r2SCAN predicts that YNi₂Ga₃ in #191 has a total magnetic moment of 0.00 μB/formula unit. r2SCAN gives Sc₂Mg₁₂N₃ in #156 a total magnetic moment of 0.00 μB/formula unit. HSE06 predicts that ZnCN₂ (zinc cyanamide) in #122 has a total magnetic moment of 0.00 μB/formula unit. r2SCAN predicts that MgScSbO₅ in #36 has a total magnetic moment of 0.00 μB/formula unit.